First-principles data

We ran hybrid DFT (HSE06) on MnFe2Al (Fm-3m, no. 225) (remark: not the ground state) and found that its magnetic moment is 10.11 μB/formula unit.